Calculations on Mg3PdGa3 (C2/m, #12) with r2SCAN yield an occupation n_4d per Pd atom of 9.4, a band center ε_4d − EF of occupied Pd states of -3.70 eV, an occupation n_4s per Ga atom of 1.4, a band center ε_4s − EF of occupied Ga states of -6.42 eV, an occupation n_4p per Ga atom of 2.8 and a band center ε_4p − EF of occupied Ga states of -3.13 eV.
With r2SCAN, we obtain for BaNb2F12 (P1, #1) an occupation n_5p per Ba atom of 6.0, an occupied Ba 5p band center relative to the valence band maximum of -8.32 eV, an occupation n_4d per Nb atom of 2.1, an occupied Nb 4d band center relative to the valence band maximum of -3.24 eV, an occupation n_2p per F atom of 5.5 and an occupied F 2p band center relative to the valence band maximum of -1.63 eV.
Calculations on LaCuZn (Pnma, #62) with r2SCAN yield an occupation n_5d per La atom of 2.7, a band center ε_5d − EF of occupied La states of -2.01 eV, an occupation n_4f per La atom of 0.2, a band center ε_4f − EF of occupied La states of -1.40 eV, an occupation n_3d per Cu atom of 9.7 and a band center ε_3d − EF of occupied Cu states of -3.13 eV.
With r2SCAN+rVV10, we obtain for SrCa2LaSe4 (P2/m, #10) an occupation n_5d per La atom of 2.1, an occupation n_4f per La atom of 0.2, a band center ε_4f − EF of occupied La states of -3.33 eV, an occupation n_4p per Se atom of 5.1 and a band center ε_4p − EF of occupied Se states of -4.23 eV.
With r2SCAN, we obtain for In3GaSn2 (Cmmm) an occupation n_4p per Ga atom of 2.0, a band center ε_4p − EF of occupied Ga states of -3.91 eV, an occupation n_5s per Sn atom of 1.5, a band center ε_5s − EF of occupied Sn states of -6.68 eV, an occupation n_5p per Sn atom of 2.4 and a band center ε_5p − EF of occupied Sn states of -2.91 eV.
Calculations on hillite Ca2Zn(PO4)2·2H2O with r2SCAN yield an occupation n_3d per Zn atom of 10, an occupied Zn 3d band center relative to the valence band maximum of -3.87 eV, an occupation n_1s per H atom of 0.4, an occupied H 1s band center relative to the valence band maximum of -7.73 eV, an occupation n_3p per P atom of 1.0 and an occupied P 3p band center relative to the valence band maximum of -4.77 eV.
Calculations on Ba2Fe2OS2F2 (I4/mmm, #139) with r2SCAN yield an occupation n_5p per Ba atom of 5.9, an occupied Ba 5p band center relative to the valence band maximum of -12.70 eV, an occupation n_3d per Fe atom of 6.3, an occupied Fe 3d band center relative to the valence band maximum of -3.04 eV, an occupation n_2p per O atom of 5.2 and an occupied O 2p band center relative to the valence band maximum of -5.04 eV.
Calculations on AgPdAuO4 (Imma, #74) with r2SCAN yield an occupation n_4d per Ag atom of 9.7, an occupied Ag 4d band center relative to the valence band maximum of -2.50 eV, an occupation n_4d per Pd atom of 7.9, an occupied Pd 4d band center relative to the valence band maximum of -4.16 eV, an occupation n_5d per Au atom of 8.9 and an occupied Au 5d band center relative to the valence band maximum of -4.85 eV.
With r2SCAN, we obtain for NbFe4Si2 (P4_2/mnm, #136) an occupation n_4d per Nb atom of 4.4, a band center ε_4d − EF of occupied Nb states of -2.52 eV, an occupation n_3d per Fe atom of 6.8, a band center ε_3d − EF of occupied Fe states of -2.66 eV, an occupation n_3p per Si atom of 3.2 and a band center ε_3p − EF of occupied Si states of -4.15 eV.
Calculations on Tl2WF6 (P2_1/c, #14) with r2SCAN+U yield an occupation n_2p per F atom of 5.6 and an occupied F 2p band center relative to the valence band maximum of -4.96 eV.
Calculations on Sr2LaZn2 (P4/mbm, #127) with r2SCAN yield an occupation n_5d per La atom of 3.1, a band center ε_5d − EF of occupied La states of -1.03 eV, an occupation n_4f per La atom of 0.1, a band center ε_4f − EF of occupied La states of -0.62 eV, an occupation n_3d per Zn atom of 10 and a band center ε_3d − EF of occupied Zn states of -7.26 eV.
Calculations on Sc2AuZn (P4/mmm) with r2SCAN yield an occupation n_3d per Sc atom of 2.0, a band center ε_3d − EF of occupied Sc states of -2.01 eV, an occupation n_5d per Au atom of 9.6, a band center ε_5d − EF of occupied Au states of -5.26 eV, an occupation n_3d per Zn atom of 9.9 and a band center ε_3d − EF of occupied Zn states of -7.35 eV.
Calculations on Y2PdPt3Ga4 (P-4m2, #115) with r2SCAN yield an occupation n_4s per Ga atom of 1.1, a band center ε_4s − EF of occupied Ga states of -7.04 eV, an occupation n_4p per Ga atom of 2.3 and a band center ε_4p − EF of occupied Ga states of -3.45 eV.
With r2SCAN, we obtain for Mg2RhAl (P4mm, #99) an occupation n_4d per Rh atom of 8.7, a band center ε_4d − EF of occupied Rh states of -2.91 eV, an occupation n_3p per Al atom of 2.6 and a band center ε_3p − EF of occupied Al states of -3.58 eV.
Calculations on RbMgUCl6 (P-31c, #163) with r2SCAN+U yield an occupation n_4p per Rb atom of 6.0, an occupied Rb 4p band center relative to the valence band maximum of -11.32 eV, an occupation n_6d per U atom of 1.6, an occupation n_5f per U atom of 3.2, an occupied U 5f band center relative to the valence band maximum of -0.06 eV and an occupation n_3p per Cl atom of 5.6.
With r2SCAN, we obtain for Zr3RhAu2Al3 (P-62m, #189) an occupation n_4d per Zr atom of 3.0, a band center ε_4d − EF of occupied Zr states of -2.11 eV, an occupation n_4d per Rh atom of 8.4, a band center ε_4d − EF of occupied Rh states of -3.06 eV, an occupation n_5d per Au atom of 9.4 and a band center ε_5d − EF of occupied Au states of -5.63 eV.
With r2SCAN, we obtain for Au3Sn2Bi (P2_1/m, #11) an occupation n_6s per Bi atom of 1.9, a band center ε_6s − EF of occupied Bi states of -11.06 eV, an occupation n_6p per Bi atom of 3.2 and a band center ε_6p − EF of occupied Bi states of -3.25 eV.
With r2SCAN, we obtain for TiFe2P2 (P-3m1, #164) an occupation n_3d per Ti atom of 3.0, a band center ε_3d − EF of occupied Ti states of -2.63 eV, an occupation n_3d per Fe atom of 6.9, a band center ε_3d − EF of occupied Fe states of -2.64 eV, an occupation n_3p per P atom of 3.9 and a band center ε_3p − EF of occupied P states of -4.88 eV.
Calculations on Rb2AgF3 (C2/c, #15) with r2SCAN yield an occupation n_4p per Rb atom of 6.0, an occupied Rb 4p band center relative to the valence band maximum of -9.04 eV, an occupation n_4d per Ag atom of 9.8, an occupied Ag 4d band center relative to the valence band maximum of -1.71 eV, an occupation n_2p per F atom of 5.8 and an occupied F 2p band center relative to the valence band maximum of -2.60 eV.
Calculations on YFeBN (P4/nmm, #129) with r2SCAN yield an occupation n_4d per Y atom of 1.7, a band center ε_4d − EF of occupied Y states of -3.80 eV, an occupation n_3d per Fe atom of 6.8, a band center ε_3d − EF of occupied Fe states of -2.30 eV, an occupation n_2p per B atom of 2.3 and a band center ε_2p − EF of occupied B states of -4.20 eV.
With r2SCAN, we obtain for Y6S5 (C2/m, #12) an occupation n_4d per Y atom of 2.2, an occupation n_3p per S atom of 4.6 and a band center ε_3p − EF of occupied S states of -5.53 eV.
Calculations on C9H7ClN2O2 (P-1, #2) with r2SCAN+rVV10 yield an occupation n_2p per C atom of 2.7, an occupied C 2p band center relative to the valence band maximum of -5.10 eV, an occupation n_1s per H atom of 0.6, an occupied H 1s band center relative to the valence band maximum of -6.58 eV, an occupation n_2p per O atom of 4.4 and an occupied O 2p band center relative to the valence band maximum of -4.11 eV.
Calculations on K2Pd(NO3)4 (P2_1/c, #14) with r2SCAN yield an occupation n_3p per K atom of 6.0, an occupied K 3p band center relative to the valence band maximum of -12.04 eV, an occupation n_4d per Pd atom of 8.6, an occupied Pd 4d band center relative to the valence band maximum of -1.52 eV, an occupation n_2p per N atom of 1.8 and an occupied N 2p band center relative to the valence band maximum of -8.58 eV.
With r2SCAN+rVV10, we obtain for C4H8CuF2N2O2 (P21/c) an occupation n_2p per C atom of 2.4, an occupied C 2p band center relative to the valence band maximum of -5.76 eV, an occupation n_2p per O atom of 5.0, an occupied O 2p band center relative to the valence band maximum of -5.70 eV, an occupation n_2p per F atom of 5.7 and an occupied F 2p band center relative to the valence band maximum of -4.28 eV.